Simulation summary

ScZrTc2 (space group Fm-3m, cubic)
functional: GGA-PBEsol
modulus of elasticity in shear: 50 GPa
Young modulus: 136 GPa

Ti2ZnAl3 (space group Cmmm)
functional: r²SCAN
modulus of elasticity in shear: 87.3 GPa
Young modulus: 210 GPa
lateral contraction ratio ν: 0.20
ρ: 4.33 g/cm3
B: 117 GPa
A_U: 0.26